| compound | space group | theory | main component V$_{zz}$ of the EFG tensor at Cs [×10²¹ V/m²] | cesium electric field gradient (EFG) asymmetry parameter | magnitude of the Cs quadrupole coupling constant [MHz] | highest NQR transition frequency for Cs [MHz] | main component V$_{zz}$ of the EFG tensor at Li [×10²¹ V/m²] | lithium electric field gradient (EFG) asymmetry parameter |
|---|---|---|---|---|---|---|---|---|
| Cs2 F12 Ga3 Li1 | R-3m, rhombohedral | r2SCAN | 1.34 | 0.00 | 0.111 | 0.024 | -0.007 | 0.00 |